First-principles data

With r2SCAN meta-GGA, we obtain for Sr$_3$Cu$_4$Al$_2$ (No. 12) an elastic constant (C11) of 80.0 GPa, an elastic constant (C12) of 18.7 GPa, an elastic constant (C13) of 26.2 GPa, an elastic constant (C22) of 118 GPa, an elastic constant (C23) of 32.7 GPa and an elastic constant (C33) of 52.0 GPa.